Computed values

compound, symmetry, theory, density [g/cm³], energy above competing phases [meV/atom], cohesive energy [eV/atom]
In4SnSe8, P-4, r²SCAN+rVV10, 5.27, 32, 3.33